PET-OMAD-S (machine-learned potential) run on tetragonal Pt₅AuIn₂ (I4/mmm, No. 139) finished: bulk elastic modulus = 197 GPa
DFT (r2SCAN) run on orthorhombic Y₂RhB₆ (Pbam, No. 55) finished: smallest boron–boron separation d_min = 1.73 Å, nearest-neighbour Rh–B distance = 2.36 Å, nearest-neighbour Y–B distance = 2.62 Å